Zr<sub>3</sub>Ti<sub>3</sub>CoSe<sub>2</sub> (P-62m, hexagonal) / LDA / unit cell volume (Z = 1) 147.2 Å³
CsW2O6 (Fd-3m) / GGA-PBE / conventional cell volume (Z = 8) 1139 Å³
HgZn2SSe2 (Cm) / HSE / unit cell volume 286.6 Å³ / number of atoms in the cell 12
CaMg<sub>2</sub>Se<sub>3</sub> (P-3m1, trigonal) / GGA-PBEsol / unit cell volume 131.2 Å³ / number of formula units Z 1
Cs<sub>2</sub>Sr<sub>2</sub>PAs (P4mm, tetragonal) / PBEsol+D3(BJ) / cell volume (6 atoms) 218.9 Å³
GdThGe<sub>4</sub> (P6/mmm, hexagonal) / r²SCAN / unit-cell volume 133.6 Å³ / number of formula units Z 1 / volume per atom 22.26 Å³
NbPtS<sub>2</sub>Se<sub>2</sub> (C2/m, monoclinic) / rVV10 / unit cell volume 264.9 Å³ / number of formula units Z 2 / volume per atom 22.07 Å³
CuNi(SO<sub>4</sub>)<sub>2</sub> (P2<sub>1</sub>/c, monoclinic) / r2SCAN+U / volume of the unit cell (24 atoms) 270.7 Å³
GaAl<sub>2</sub>P<sub>3</sub> (Immm, orthorhombic) / LDA / unit cell volume (Z = 2) 191.0 Å³ / volume per atom 15.92 Å³
FrCsAu6Se4 (C2/m, monoclinic) / GAM / cell volume V (Z = 2) 893.7 Å³ / volume per atom 37.24 Å³
CdZnSb<sub>3</sub>As (P4<sub>1</sub>, tetragonal) / r²SCAN / cell volume 748.8 Å³ / number of formula units Z 4
InGa<sub>2</sub>BP<sub>4</sub> (P3m1, trigonal) / PET-OMat-S (machine-learned potential) / unit cell volume (Z = 1) 158.1 Å³
ThFe<sub>12</sub> (Cmmm, orthorhombic) / r²SCAN / volume of the unit cell 364.5 Å³ / number of formula units Z 2 / volume per atom 14.02 Å³
Pb2CeF8 (C2/m, monoclinic) / r2SCAN+rVV10 / conventional cell volume (Z = 2) 311.7 Å³
ZnZrRuRh (F-43m, cubic) / PET-OMat-S (machine-learned potential) / unit cell volume (16 atoms) 250.2 Å³ / volume per atom 15.63 Å³
NiPtZn10 (Imm2) / r²SCAN / cell volume V (Z = 2) 324.8 Å³
weberite-type La<sub>3</sub>TaO<sub>7</sub> (Cmcm, orthorhombic) / HSE / volume of the conventional unit cell 658.2 Å³ / number of atoms in the cell 44
γ-trisilicon tetranitride (Fd-3m, cubic) / MS1 / volume of the conventional unit cell 464.2 Å³ / number of atoms in the cell 56
CsCe(BO3)(CO3) (Cc) / r2SCAN+rVV10 / unit cell volume (Z = 4) 575.6 Å³
GaAlSe<sub>3</sub> (Cc, monoclinic) / MACE-MPA-0 (machine-learned potential) / unit cell volume 518.0 Å³ / number of atoms in the cell 20 / volume per atom 25.90 Å³
Ca<sub>3</sub>Co<sub>7</sub>B<sub>2</sub> (R-3m, rhombohedral) / r²SCAN / volume of the unit cell (hexagonal axes) 488.5 Å³ / number of formula units Z 3 / volume per atom 13.57 Å³
Sn<sub>2</sub>HfSiO<sub>8</sub> (Cmmm, orthorhombic) / r²SCAN / unit cell volume (Z = 2) 264.7 Å³
Li<sub>2</sub>YAlSe<sub>2</sub>S<sub>2</sub> (C2, monoclinic) / r2SCAN0 / unit cell volume (Z = 2) 378.9 Å³ / volume per atom 23.68 Å³
Li2TlBiBr6 (R-3) / GGA-PBEsol / volume of the conventional unit cell (hexagonal axes, Z = 3) 970.7 Å³ / volume per atom 32.36 Å³